Computed values

## Na3NbOF6 (P2_12_12_1, #19)
DFT-r2SCAN results
energy above hull: 0.0 meV/atom
cohesive energy: 4.79 eV/atom
density: 3.58 g/cm³

## Ag2HgGeS4 (Pc, #7)
r2SCAN+rVV10 results
formation energy: -0.29 eV per atom

## ScCr2VO6 (scandium chromium vanadium oxide) (R3, #146)
r2SCAN+U results
elastic constant (C15): 3.6 GPa

## Sn3AsTeS (P2_1/m, #11)
r2SCAN+rVV10 results
nearest neighbours (Sn–S): 2.60 Å
nearest neighbours (Sn–As): 2.72 Å
nearest neighbours (Sn–Te): 3.12 Å